1. EuCr2As2 [I4/mmm, tetragonal]: r²SCAN bulk modulus K 62 GPa
2. NH4VO2(SO4)·3H2O [P21, monoclinic]: r2SCAN+rVV10 shifted to the HSE06 gap direct absorption edge (α = 1 μm⁻¹) 4.76 eV, computed optical absorption onset relative to Eg 0.08 eV, direct absorption edge (α = 10 μm⁻¹) 5.01 eV, absorption coefficient at 589 nm from direct transitions 0.00 per μm, ideal solar cell efficiency η (thickness L = 0.5 μm, direct absorption) 0.0 %
3. Hf3Ti3Al2 [Pmm2], 1 + 1 superlattice: r²SCAN mean Hf–neighbor distance (12 nearest neighbors) 2.983 Å
4. HgCr(SeO4)2 [C2/m, monoclinic]: r²SCAN electron effective mass 3.00 m0
5. CaGe2O5 [P-1], temperature: 300, grain: 20: GGA-PBEsol largest principal value of the PBEsol BTE lattice thermal conductivity tensor at room temperature 7.55 W m⁻¹ K⁻¹, PBEsol-BTE mean phonon thermal conductivity at room temperature neglecting phonon-isotope scattering 6.41 W m⁻¹ K⁻¹, four-phonon scattering fraction for heat-carrying phonons at room temperature (BTE, PBEsol) 6.7 %, MFP above which phonons contribute half of κL at room temperature from the Boltzmann transport equation with PBEsol 23.9 nm, κ_lat (a axis, 300 K, PBEsol BTE) 6.00 W m⁻¹ K⁻¹, κL along b at room temperature (BTE, PBEsol) 6.15 W m⁻¹ K⁻¹
6. Na2CuAsS4 [I-42m]: LDA lowest q = 0 optical phonon frequency ν_opt (minus sign if imaginary) 67.57 cm^-1
7. Tl3BeCl5 [I4/mcm, tetragonal]: HSE computed min. direct gap 4.52 eV, computed band gap with SOC 4.17 eV, computed smallest direct gap including spin–orbit coupling (SOC) 4.26 eV
8. ZrWO4 [I41/amd, tetragonal]: r2SCAN+U average linear TEC at T = 100 K 3.3 10⁻⁶/K, average linear TEC at T = 200 K 6.3 10⁻⁶/K, average linear TEC at room temperature 7.8 10⁻⁶/K, average linear TEC at T = 400 K 8.5 10⁻⁶/K, average linear TEC at T = 500 K 8.9 10⁻⁶/K, average linear TEC at T = 700 K 9.3 10⁻⁶/K